Computed values

With r²SCAN, we obtain for Y3NiRu [Pmmn, no. 59] a mean Bader charge (Y) of 1.36 e, a mean Bader charge (Ni) of -1.73 e and a mean Bader charge (Ru) of -2.34 e.
With r2SCAN+rVV10, we obtain for BaCa2PbCl8 [P2/m, no. 10] a mean Bader charge (Ba) of 1.62 e, a mean Bader charge (Ca) of 1.62 e, a mean Bader charge (Pb) of 1.36 e and a mean Bader charge (Cl) of -0.78 e.
With r2SCAN+U, we obtain for Ba2YCr2F11 [P32, no. 145] a mean Bader charge (Ba) of 1.75 e, a mean Bader charge (Y) of 2.38 e, a mean Bader charge (Cr) of 1.58 e and a mean Bader charge (F) of -0.82 e.
Calculations on SrMnB2O5 [Pbca, no. 61] with r2SCAN+U yield a mean Bader charge (Sr) of 1.66 e, a mean Bader charge (Mn) of 1.57 e, a mean Bader charge (B) of 2.41 e and a mean Bader charge (O) of -1.61 e.
With r²SCAN, we obtain for Cu3Al [R-3m, no. 166] a mean Bader charge (Cu) of -0.40 e and a mean Bader charge (Al) of 1.21 e.
With r²SCAN, we obtain for Sr4Pd5PtP6 [Immm, no. 71] a mean Bader charge (Sr) of 1.42 e, a mean Bader charge (Pd) of -0.34 e, a mean Bader charge (Pt) of -0.46 e and a mean Bader charge (P) of -0.58 e.
With r²SCAN, we obtain for Au7Zn3Ga [C2/m, no. 12] a mean Bader charge (Au) of -0.38 e, a mean Bader charge (Zn) of 0.65 e and a mean Bader charge (Ga) of 0.71 e.
With r²SCAN, we obtain for LiYbAlF6 [P-31c, no. 163] a mean Bader charge (Li) of 0.92 e, a mean Bader charge (Yb) of 1.73 e, a mean Bader charge (Al) of 2.64 e and a mean Bader charge (F) of -0.88 e.
Calculations on CsNaPaCl6 [P-31c, no. 163] with r2SCAN+rVV10 yield a mean Bader charge (Cs) of 0.90 e, a mean Bader charge (Na) of 0.88 e, a mean Bader charge (Pa) of 2.50 e and a mean Bader charge (Cl) of -0.72 e.
Calculations on TmCuIn [P-62m, no. 189] with r²SCAN yield a mean Bader charge (Tm) of 1.52 e, a mean Bader charge (Cu) of -1.05 e and a mean Bader charge (In) of -0.48 e.
Calculations on CaMn4Se8 [R-3m] with r²SCAN yield a mean Bader charge (Ca) of 1.51 e, a mean Bader charge (Mn) of 1.20 e and a mean Bader charge (Se) of -0.79 e.
With r2SCAN+rVV10, we obtain for PtOCl3 [P2/c, no. 13] a mean Bader charge (Pt) of 1.10 e, a mean Bader charge (O) of -0.27 e and a mean Bader charge (Cl) of -0.28 e.
Calculations on SiN2 [Pa-3, no. 205] with r²SCAN yield a mean Bader charge (Si) of 3.16 e and a mean Bader charge (N) of -1.58 e.
Calculations on Y4PtIn3 [P4/mmm, no. 123] with r²SCAN yield a mean Bader charge (Y) of 1.50 e, a mean Bader charge (Pt) of -2.01 e and a mean Bader charge (In) of -1.34 e.
With r²SCAN, we obtain for ZrTi2Ru [Immm] a mean Bader charge (Zr) of 0.92 e, a mean Bader charge (Ti) of 0.66 e and a mean Bader charge (Ru) of -2.24 e.
With r2SCAN+rVV10, we obtain for Ga2AsSe4 [P4/nnc, no. 126] a mean Bader charge (Ga) of 1.07 e, a mean Bader charge (As) of 0.49 e and a mean Bader charge (Se) of -0.66 e.
Calculations on CsAg2VO4 [I-42m, no. 121] with r²SCAN yield a mean Bader charge (Cs) of 0.84 e, a mean Bader charge (Ag) of 0.67 e, a mean Bader charge (V) of 2.22 e and a mean Bader charge (O) of -1.10 e.
With r²SCAN, we obtain for Cu3AsSeS3 [Cm, no. 8] a mean Bader charge (Cu) of 0.54 e, a mean Bader charge (As) of 0.88 e, a mean Bader charge (Se) of -0.47 e and a mean Bader charge (S) of -0.68 e.
Calculations on K3Ce2HgS6 [C2/m, no. 12] with r2SCAN+rVV10 yield a mean Bader charge (K) of 0.81 e, a mean Bader charge (Ce) of 1.96 e, a mean Bader charge (Hg) of 0.63 e and a mean Bader charge (S) of -1.16 e.
Calculations on Ca10Sb4O3 [I4/mmm, no. 139] with r²SCAN yield a mean Bader charge (Ca) of 1.36 e, a mean Bader charge (Sb) of -2.24 e and a mean Bader charge (O) of -1.55 e.
With r²SCAN, we obtain for AgBi(SeO4)2 [I-4, no. 82] a mean Bader charge (Ag) of 0.81 e, a mean Bader charge (Bi) of 2.18 e, a mean Bader charge (Se) of 2.96 e and a mean Bader charge (O) of -1.11 e.
Calculations on SrMg2CoH8 [P-3m1] with r²SCAN yield a mean Bader charge (Sr) of 1.52 e, a mean Bader charge (Mg) of 1.68 e, a mean Bader charge (Co) of 0.03 e and a mean Bader charge (H) of -0.61 e.
Calculations on ordered ZrAs0.75P0.25 [P-3m1, no. 164] with r²SCAN yield a mean Bader charge (Zr) of 1.67 e, a mean Bader charge (As) of -1.59 e and a mean Bader charge (P) of -1.89 e.
Calculations on FePd5 [P-62m] with r²SCAN yield a mean Bader charge (Fe) of 0.86 e and a mean Bader charge (Pd) of -0.17 e.
With r²SCAN, we obtain for Mg3In4Sn2 [C2/c, no. 15] a mean Bader charge (Mg) of 1.45 e, a mean Bader charge (In) of -0.63 e and a mean Bader charge (Sn) of -0.92 e.
Calculations on BiCoPa2O8 [I-4, no. 82] with r2SCAN+U yield a mean Bader charge (Bi) of 2.07 e, a mean Bader charge (Co) of 1.71 e, a mean Bader charge (Pa) of 3.01 e and a mean Bader charge (O) of -1.23 e.
Calculations on Li6TiI8 [R-3m, no. 166] with r2SCAN+U+rVV10 yield a mean Bader charge (Li) of 0.91 e, a mean Bader charge (Ti) of 1.37 e and a mean Bader charge (I) of -0.85 e.
With r²SCAN, we obtain for V2CrPt8 [C2/m] a mean Bader charge (V) of 1.39 e, a mean Bader charge (Cr) of 1.16 e and a mean Bader charge (Pt) of -0.49 e.
With r2SCAN+rVV10, we obtain for Sc3In3UTe8 [R-3m, no. 166] a mean Bader charge (Sc) of 1.66 e, a mean Bader charge (In) of 0.59 e, a mean Bader charge (U) of 1.73 e and a mean Bader charge (Te) of -1.06 e.
Calculations on GaMo4Te4Se4 [F-43m, no. 216] with r²SCAN yield a mean Bader charge (Ga) of 0.63 e, a mean Bader charge (Mo) of 0.92 e, a mean Bader charge (Te) of -0.49 e and a mean Bader charge (Se) of -0.59 e.
With r²SCAN, we obtain for KBiTiO4 [P21/c, no. 14] a mean Bader charge (K) of 0.84 e, a mean Bader charge (Bi) of 1.93 e, a mean Bader charge (Ti) of 2.26 e and a mean Bader charge (O) of -1.26 e.
With r2SCAN+rVV10, we obtain for RbCuUTe3 [Cmcm, no. 63] a mean Bader charge (Rb) of 0.79 e, a mean Bader charge (Cu) of 0.16 e, a mean Bader charge (U) of 1.77 e and a mean Bader charge (Te) of -0.91 e.